DFT results

[r2SCAN] monoclinic KCm₂F₈ (space group C2/m, No. 12): total magnetization = 13 μB per formula unit, saturation magnetisation μ_0M_s = 0.92 T, electron spin polarisation at ε_F = 100 %
[r2SCAN] rhombohedral RbCmO₂ (space group R3̄m, No. 166): total magnetization = 0.00 μB per formula unit